First-principles data

Crystal	Space group	System	Theory	Remark	Result
h-BN	-	C–H defect pair (C_N–H_i)	HSE06	shallow levels aren't counted	most positive stable net charge 0 e
rutile (TiO2)	-	Nb atom occupying a Ti lattice site	HSE06	sensitive to the host's soft mode; shallow levels aren't counted	most positive stable net charge 1 e; lowest charge at which the defect is stable 0 e
wurtzite BeO	P63mc	F–vacancy defect pair (F_O–Va_Be)	HSE06	shallow levels aren't counted	most positive stable net charge 2 e; lowest charge at which the defect is stable -3 e
corundum (Al2O3)	-	N–H defect pair (N_O–H_i)	HSE06	N_O–H_i(+4) may not be converged; the host may rearrange around N_O–H_i(+4); shallow levels aren't counted	most positive stable net charge 4 e
beta-Si3N4	-	C–Hf defect pair (C_N–Hf_Si)	HSE06	shallow levels aren't counted	most positive stable net charge 1 e
hexagonal La2O3	-	Y–Zr defect pair (Y_La–Zr_La)	HSE06	shallow levels aren't counted	most positive stable net charge 1 e; lowest charge at which the defect is stable -1 e
AlN	-	Si–Y defect pair (Si_Al–Y_Al)	HSE06	shallow levels aren't counted	most positive stable net charge 1 e; lowest charge at which the defect is stable -1 e
monoclinic ZrO2	P21/c	F–Ti defect pair (F_O–Ti_Zr)	HSE06	shallow levels aren't counted	most positive stable net charge 1 e; lowest charge at which the defect is stable -1 e
4H-SiC	P63mc	As on Si's site next to interstitial F	HSE06	shallow levels aren't counted	most positive stable net charge 2 e; lowest charge at which the defect is stable 0 e
zinc-blende GaAs	F-43m	Mg on Ga's site next to a vacancy of As	HSE06	shallow levels aren't counted	most positive stable net charge 2 e; lowest charge at which the defect is stable -2 e
MgO	-	Li–N defect pair (Li_Mg–N_O)	HSE06	shallow levels aren't counted	most positive stable net charge 3 e; lowest charge at which the defect is stable -2 e
HfSiO4	I41/amd	B on Si's site	HSE06	shallow levels aren't counted	most positive stable net charge 1 e; lowest charge at which the defect is stable -1 e
alpha-quartz SiO2	-	F–Zr defect pair (F_O–Zr_Si)	HSE06	shallow levels aren't counted	most positive stable net charge 1 e; lowest charge at which the defect is stable -1 e
sinoite (Si2N2O)	-	N–O defect pair (N_O–O_N)	HSE06	shallow levels aren't counted	most positive stable net charge 1 e; lowest charge at which the defect is stable -2 e